Cu2BeO3 [P-4m2] was studied in r2SCAN+U, where its unit cell volume equals 112.6 Å³ and its number of atoms in the cell equals 12.
Within PBEsol, zirconium diselenide [Pca2_1, no. 29] is found to have a unit cell volume (12 atoms) of 269.8 Å³ and a volume per atom of 22.48 Å³.
Within r2SCAN+rVV10, zinc aluminum telluride [I-42m, no. 121] is found to have a unit cell volume (14 atoms) of 434.6 Å³.
Within r2SCAN, TiCd2Li2 [P4/m, no. 83] (remark: doubtful) is found to have a unit cell volume of 181.6 Å³, a number of formula units Z of 2 and a volume per atom of 18.16 Å³.
Within WC, HfSiC2 [P6_3mc, no. 186] is found to have a unit cell volume of 104.4 Å³ and a number of atoms in the cell of 8.
Sb2ScAlO6 [C2/m, no. 12] was studied in PET-OMat-S (machine-learned potential), where its unit cell volume (20 atoms) equals 257.5 Å³ and its volume per atom equals 12.87 Å³.
PtMoK4F12 [R-3m, no. 166] was studied in PET-OMat-S (machine-learned potential), where its unit cell volume (hexagonal axes, Z = 3) equals 943.6 Å³.
Within PBEsol, In2AgNi3Au2 [C222, no. 21] is found to have a unit cell volume (Z = 2) of 241.9 Å³.
CoPtW6 [Pm-3, no. 200] was studied in PET-OMat-S (machine-learned potential), where its unit cell volume equals 124.1 Å³ and its number of atoms in the cell equals 8.
Hf5O2N5 [Cm] was studied in r2SCAN, where its unit cell volume equals 278.4 Å³ and its number of atoms in the cell equals 24.
Within rev-vdW-DF2, magnesium metagermanate [P2_1/m, no. 11] is found to have a unit cell volume of 122.5 Å³ and a number of atoms in the cell of 10.
Within r2SCAN, VO [Cmcm] is found to have a unit cell volume (8 atoms) of 69.09 Å³ and a volume per atom of 8.637 Å³.
Mg2BaS3 [Immm, no. 71] was studied in r2SCAN, where its unit cell volume equals 278.9 Å³ and its number of atoms in the cell equals 12.
Within PBEsol, T-phase BFO (remark: not the ground state) is found to have a unit cell volume of 65.47 Å³, a number of atoms in the cell of 5 and a volume per atom of 13.09 Å³.
Within PBEsol, Zn12Pd3Mn [P4/mmm, no. 123] is found to have a unit cell volume (Z = 1) of 216.3 Å³.
SnEu2Sb2H2 [P-4m2, no. 115] was studied in PBE, where its unit cell volume (Z = 1) equals 166.9 Å³ and its volume per atom equals 23.84 Å³.